Computed values

[HSE06 + spin-orbit coupling] Cu2CdGeTe2Se2 (space group C2): undoped Seebeck coefficient (600 K) = -361 μV/K, undoped Seebeck coefficient (900 K) = -231 μV/K
[r2SCAN + spin-orbit coupling] Cu2SiO3 (space group No. 36): undoped Seebeck coefficient (900 K) = -565 μV/K